| Formula | Symmetry | Theory | Result |
|---|---|---|---|
| TlInCl4Br2 | P1 | r²SCAN+D3(BJ) | unit cell volume (8 atoms) 234.0 Å³; volume per atom 29.25 Å³ |
| La<sub>2</sub>BiGaBr<sub>3</sub> | P4/mmm | DFT-PBE | unit cell volume (Z = 1) 242.3 Å³ |
| Sr<sub>24</sub>MgIr<sub>7</sub>O<sub>48</sub> | P-1 | DFT (r2SCAN) | unit cell volume (Z = 1) 1132 Å³ |
| AuCu3-type NdPt<sub>3</sub> | - | DFT-PBEsol | unit cell volume 69.12 Å³; number of formula units Z 1 |
| Lu<sub>4</sub>S<sub>3</sub>O<sub>4</sub> | Amm2 | DFT-PBEsol | unit cell volume (Z = 2) 341.5 Å³; volume per atom 15.52 Å³ |
| Pd2ZnSi | P21 | DFT (r2SCAN) | unit cell volume (Z = 2) 112.4 Å³ |
| Sr<sub>8</sub>SnPbO<sub>12</sub> | R-3 | DFT (r2SCAN) | unit cell volume (hexagonal axes, Z = 3) 1046 Å³ |
| Eu<sub>3</sub>Pd<sub>4</sub>Ge<sub>2</sub>Si<sub>2</sub> | Immm | PBE+U | unit cell volume 473.7 Å³; number of atoms in the cell 22 |
| fluorite-type LuH2 | Fm-3m | vdW-DF-cx | unit cell volume 123.0 Å³; number of formula units Z 4 |
| ordered Ga<sub>1.5</sub>Al<sub>0.5</sub>AsN | Cmm2 | DFT-PBEsol | unit cell volume (16 atoms) 259.0 Å³; volume per atom 16.19 Å³ |
| CuAl<sub>3</sub> | Pm-3m | PET-OMAD-S (machine-learned potential) | unit cell volume 58.84 Å³; number of formula units Z 1 |
| CoIr<sub>5</sub> | P4/mmm | DFT-PBEsol | unit cell volume (6 atoms) 80.80 Å³ |
| rhombohedral ZnIn<sub>2</sub>S<sub>4</sub> | - | HSEsol | unit cell volume (hexagonal axes, 21 atoms) 471.2 Å³ |
| BaGdFe<sub>4</sub>O<sub>7</sub> | P2<sub>1</sub> | r²SCAN+U | unit cell volume 372.1 Å³; number of atoms in the cell 26; volume per atom 14.31 Å³ |
| NaBH<sub>4</sub> | Cmcm | DFT (r2SCAN) | unit cell volume (24 atoms) 229.8 Å³ |
| Sr<sub>2</sub>CaF<sub>6</sub> | P-3m1 | PBE+D3 | unit cell volume (9 atoms) 140.7 Å³ |
| Ca<sub>2</sub>LaTaO<sub>6</sub> | Pc | DFT (r2SCAN) | unit cell volume (Z = 2) 272.8 Å³; volume per atom 13.64 Å³ |
| Pt6ZnGa | Cmmm | r²SCAN+SOC | unit cell volume (Z = 2) 239.4 Å³; volume per atom 14.96 Å³ |
| Ca<sub>3</sub>P<sub>2</sub> | C2/m | r²SCAN+rVV10 | unit cell volume 807.0 Å³; number of formula units Z 6; volume per atom 26.90 Å³ |
| CsRh<sub>10</sub>Al<sub>8</sub>Te<sub>2</sub> | P4/mmm | DFT-PBEsol | unit cell volume (21 atoms) 345.0 Å³ |
| CoPd<sub>8</sub> | I4/mmm | DFT-PBEsol | unit cell volume (18 atoms) 255.4 Å³; volume per atom 14.19 Å³ |
| VTiSiC3 | P3m1 | HISS | unit cell volume (Z = 1) 67.86 Å³; volume per atom 11.31 Å³ |
| Ti<sub>6</sub>AlGa<sub>2</sub>N<sub>3</sub> | C2/m | PET-MAD-S 1.6 (machine-learned potential) | unit cell volume (24 atoms) 312.6 Å³ |
| CaHf<sub>2</sub>Ir<sub>3</sub> | P4/mmm | DFT (r2SCAN) | unit cell volume (6 atoms) 110.5 Å³ |